compound, space group, system, method, γ [mJ/(mol K²)]
full-Heusler ZrCo2Ga, Fm-3m, -2% biaxial strain in the (001) plane, PBEsol+DMFT, 14.348
Ni2B, "I4/mcm, no. 140", "biaxial ε∥ = -2%, (001) plane", PBEsol+DMFT, 4.887
PtCo2PdNi4, "Pmmm, no. 47", "ε_[100] = -1%, uniaxial", PBEsol+DMFT, 189.20
CrRu3, P63/mmc, -, PBEsol+DMFT, 12.224
TiCo4Pt, "F-43m, no. 216", "(111) biaxial strain, ε∥ = -1.5%, ε⊥ = 0", PBEsol+DMFT, 67.50
Y2Cr2CSi2, "C2/m, no. 12", -, PBEsol+DMFT, 8.960
SmFeGe, P4/nmm, -, PBEsol+DMFT, 9.549
TiHfWC3, Imm2, -, PBEsol+DMFT, 4.266
V5Se2, "I4/mmm, no. 139", [100]–[001] shear strain: +4.5%, PBEsol+DMFT, 18.515
Al4Co, Cmmm, -, PBEsol+DMFT, 3.630
In4Pd2GaAl, P-6m2, -, PBEsol+DMFT, 7.416
Mn2N, "P63/mmc, no. 194", "biaxial ε∥ = +1.2%, (0001) plane", PBEsol+DMFT, 9.456